orthorhombic Sn3RuLa4 [Pmm2]
functional: r2SCAN
elastic constant C44: 25.8 GPa
elastic constant C55: 21.9 GPa
elastic constant C66: 41.6 GPa

rhombohedral AgBiS2O8 [R-3]
functional: r2SCAN
elastic constant C15: -1.9 GPa

orthorhombic PrAsS [Pnma]
functional: r2SCAN
elastic constant C11: 147 GPa
elastic constant C12: 39.2 GPa
elastic constant C13: 43.7 GPa
elastic constant C22: 166 GPa
elastic constant C23: 51.8 GPa
elastic constant C33: 143 GPa

CuU3O10 [P-1]
functional: r2SCAN
elastic constant C45: 0.1 GPa
elastic constant C46: -9.0 GPa
elastic constant C56: -33.1 GPa

Ca5Si4 [C2/m]
functional: r2SCAN
elastic constant C11: 69.7 GPa
elastic constant C12: 36.1 GPa
elastic constant C13: 31.8 GPa
elastic constant C22: 103 GPa
elastic constant C23: 25.1 GPa
elastic constant C33: 90.5 GPa

CuMnP2O7 [C2]
functional: r2SCAN+U
remark: elastically unstable
elastic constant C46: -26.9 GPa

monoclinic Zn2Ag3Mg2 [C2/m]
functional: r2SCAN
elastic constant C11: 110 GPa
elastic constant C12: 71.3 GPa
elastic constant C13: 51.5 GPa
elastic constant C22: 92.3 GPa
elastic constant C23: 82.7 GPa
elastic constant C33: 111 GPa

Mn2Pd3Cu [Pmmm]
functional: r2SCAN
elastic constant C44: 95.4 GPa
elastic constant C55: 58.6 GPa
elastic constant C66: 98.6 GPa

monoclinic AuAgTe2S2 [P2/c]
functional: r2SCAN+rVV10
elastic constant C11: 66.6 GPa
elastic constant C12: 29.8 GPa
elastic constant C13: 43.5 GPa
elastic constant C22: 47.2 GPa
elastic constant C23: 34.5 GPa
elastic constant C33: 93.6 GPa

EuNi5In [R-3m]
functional: r2SCAN
elastic constant C11: 199 GPa
elastic constant C12: 108 GPa
elastic constant C13: 75.6 GPa
elastic constant C33: 232 GPa
elastic constant C44: 51.0 GPa
elastic constant C14: -3.0 GPa

monoclinic Ca4Sr3Ba2 [C2/m]
functional: r2SCAN
elastic constant C44: 11.6 GPa
elastic constant C55: 10.4 GPa
elastic constant C66: 10.9 GPa
elastic constant C15: -0.5 GPa
elastic constant C25: 0.8 GPa
elastic constant C35: 0.0 GPa

triclinic V4Sr7Te12O41 [P-1]
functional: r2SCAN
elastic constant C45: 2.9 GPa
elastic constant C46: -1.3 GPa
elastic constant C56: 0.8 GPa